DFT results

With r2SCAN+U, we obtain for TiMnK₂Cl₆ (space group Pmc2₁) a magnetic moment of 0.00 μB per formula unit.
Calculations on V₂In₂Te₅ (space group Cmcm) with r2SCAN+rVV10 yield a total spin moment of 0.00 μB/formula unit.
With GGA-PBE, we obtain for marcasite-type chromium diantimonide (remark: other calculations of this phase find no net moment) a net magnetic moment of 2.01 μB/formula unit.
With r²SCAN, we obtain for AgSi₂P₃ (space group Cmc2₁) a net magnetisation per formula unit of 0.00 μ_B.
With r²SCAN, we obtain for AgCu₄Pd₃ (space group Im3̄m) a magnetic moment of 0.00 μB per formula unit.
With r2SCAN+U, we obtain for RaCd2V2O8 (space group I41/acd) a magnetic moment of 0.00 μB per formula unit.
With r2SCAN+rVV10, we obtain for LiSbP₂Se₆ (space group P2₁) a net moment of 0.00 μB/formula unit.
Calculations on ScAgC (space group P-1) with r²SCAN yield a net magnetic moment of 0.00 μB per formula unit.
With r2SCAN+U, we obtain for MoAl₃O₆ (space group R3̄) a magnetic moment of 0.00 μB/formula unit.
Calculations on Ni₂Pt₃Mn (space group P2/m) with GGA-PBEsol (remark: doubtful; another spin order may be lower) yield a magnetic moment of 3.34 μB per formula unit.
With vdW-DF-cx, we obtain for Zr2GeAs3 (space group P-4m2) a net magnetic moment of 0.00 μB/formula unit.
With r2SCAN+rVV10, we obtain for BaZn2GeAs (space group I4mm) a total magnetic moment of 0.00 μB per formula unit.
With r²SCAN, we obtain for Ba2Mn2NiSb4 (space group P4mm) a net magnetic moment of 0.00 μB per formula unit.
Calculations on Be₄YKN₄ (space group P4/nbm) with r2SCAN+rVV10 yield a total spin moment of 0.00 μB per formula unit.
Calculations on Ni₄Fe₃ (space group I4/mmm) with r²SCAN yield a magnetic moment of 11.10 μB per formula unit.
With r²SCAN, we obtain for Cr₃FeTe₆ (space group P3̄1c) a total magnetic moment of 12.32 μB/formula unit.
Calculations on VSc₇Au₈S₁₆ (space group C2/m) with r2SCANh yield a magnetic moment of 0.00 μB/formula unit.
With WC, we obtain for MnLaGe (space group P4/nmm) (remark: other calculations of this phase find no net moment) a total spin moment of 1.86 μB/formula unit.
Calculations on RbGe₃As₃ (space group Cmc2₁) with r²SCAN yield a total spin moment per formula unit of 0.00 μB.
Calculations on WScB₄ (space group P6/mmm) with r²SCAN yield a magnetic moment of 0.00 μB/formula unit.
With r2SCAN+rVV10, we obtain for TcHg₁₀PbSe₄S₈ (space group P1) a magnetic moment of 0.00 μB/formula unit.
With r2SCAN+rVV10, we obtain for Ta₅As₃Te₄ (space group R3m) a net magnetic moment of 0.00 μB/formula unit.
Calculations on orthorhombic copper cadmium germanium sulfide with r2SCAN+rVV10 yield a total spin moment of 0.00 μB/formula unit.
With r²SCAN, we obtain for MgSr₃Ge₂O₈ (space group P2₁/c) a magnetic moment of 0.00 μB per formula unit.